Simulation summary

| Compound | Symmetry | Functional | Remark | Result |
|---|---|---|---|---|
| hexagonal HfY2Zn12Zr | P-6m2, No. 187 | MACE-MPA-0 (machine-learned potential) | - | unit-cell volume 278.9 Å³; number of atoms in the cell 16 |
| Cd2Zn4S3Te2Se | Cm | PBE | - | unit-cell volume (24 atoms) 614.9 Å³; volume per atom 25.62 Å³ |
| tetragonal AlCu2GaTe4 | I-4, No. 82 | r²SCAN | - | unit-cell volume 437.8 Å³; number of formula units Z 2 |
| hexagonal As2Ba2CuNi | P-6m2, No. 187 | PBEsol | - | unit-cell volume 141.6 Å³; number of atoms in the cell 6 |
| Sc3Co2Ga7 | P2/m | r²SCAN | - | unit-cell volume (Z = 1) 199.1 Å³; volume per atom 16.59 Å³ |
| trigonal CdF6KSc | P312, No. 149 | HSE06 | - | unit-cell volume 160.4 Å³; number of atoms in the cell 9; volume per atom 17.82 Å³ |
| SrRu2SiGe | I4mm | vdW-DF2 | - | unit-cell volume (Z = 2) 206.3 Å³ |
| FePtNi | P-6m2 | PBEsol | - | unit-cell volume (Z = 1) 37.40 Å³ |
| tetragonal S3Se4Ta17 | P4mm, No. 99 | r²SCAN | - | unit-cell volume (24 atoms) 436.6 Å³ |
| hexagonal As2Cr | P63/mmc, No. 194 | PBEsol | - | unit-cell volume (6 atoms) 100.4 Å³; volume per atom 16.74 Å³ |
| monoclinic BFeNi | Cm, No. 8 | PBE | - | unit-cell volume (Z = 8) 215.0 Å³ |
| monoclinic As2AuCs4Cu | C2/m, No. 12 | PBEsol | - | unit-cell volume (Z = 2) 543.1 Å³ |
| monoclinic Li3PaS6Sn2 | C2/m, No. 12 | r²SCAN | - | unit-cell volume (24 atoms) 521.3 Å³; volume per atom 21.72 Å³ |
| tetragonal Br7Cs2Cu2Tl | I4/mmm, No. 139 | r²SCAN+rVV10 | - | unit-cell volume (Z = 2) 722.2 Å³; volume per atom 30.09 Å³ |
| tetragonal CoRu5Ta2 | I4/mmm, No. 139 | SevenNet-0 (machine-learned potential) | - | unit-cell volume 232.2 Å³; number of atoms in the cell 16 |
| orthorhombic AsGa3P2 | Imm2, No. 44 | PW91 | - | unit-cell volume 266.1 Å³; number of atoms in the cell 12; volume per atom 22.18 Å³ |
| tetragonal Bi2BrO4Y | P4/mmm, No. 123 | PET-MAD-S 1.6 (machine-learned potential) | - | unit-cell volume 139.2 Å³; number of atoms in the cell 8 |
| Ga2AsSb | Pmm2 | LDA | - | unit-cell volume 297.7 Å³; number of formula units Z 3; volume per atom 24.81 Å³ |
| triclinic CaCoCrSe6W | P1, No. 1 | r²SCAN | - | unit-cell volume (Z = 8) 1758 Å³ |
| orthorhombic O6SnTa2 | Pnma, No. 62 | HSE06 | - | unit-cell volume (Z = 4) 502.9 Å³; volume per atom 13.97 Å³ |
| orthorhombic NiSc2Zn | Cmmm, No. 65 | r²SCAN | - | unit-cell volume (8 atoms) 136.1 Å³ |
| tetragonal Al2Co2CuIr | P-4m2, No. 115 | MACE-MPA-0 (machine-learned potential) | not the ground state | unit-cell volume (6 atoms) 92.97 Å³ |
| rhombohedral AuLaMn2 | R3m, No. 160 | r²SCAN | not the ground state | unit-cell volume (hexagonal axes, 12 atoms) 281.8 Å³; volume per atom 23.48 Å³ |
| Au2S | Pn-3m | HSE06 | - | unit-cell volume (Z = 2) 149.2 Å³; volume per atom 24.87 Å³ |
| KLiClI | R3m | PBE+D3 | - | unit-cell volume (hexagonal axes) 355.2 Å³; number of formula units Z 3; volume per atom 29.60 Å³ |
| tetragonal Au4La | I4/mmm, No. 139 | PBEsol | - | unit-cell volume (10 atoms) 209.5 Å³ |
| CoNiAs | F-43m | r²SCAN | - | unit-cell volume 154.7 Å³; number of atoms in the cell 12; volume per atom 12.89 Å³ |
| orthorhombic Cu2Ga9Y3 | Immm, No. 71 | r²SCAN | - | unit-cell volume (28 atoms) 498.1 Å³ |
| rhombohedral Cd3Hg2S3Se2 | R3m, No. 160 | PBEsol | - | unit-cell volume (hexagonal axes) 793.3 Å³; number of formula units Z 3; volume per atom 26.44 Å³ |
| In3Ga3As2Se6 | Pm | r²SCAN+rVV10 | - | unit-cell volume 373.8 Å³; number of atoms in the cell 14 |
| orthorhombic Ga2Mg3Sr3 | Pnma, No. 62 | r²SCAN | - | unit-cell volume 969.3 Å³; number of formula units Z 4 |
| orthorhombic BiISe | Pnma, No. 62 | r²SCAN+D4 | - | unit-cell volume (Z = 4) 404.2 Å³ |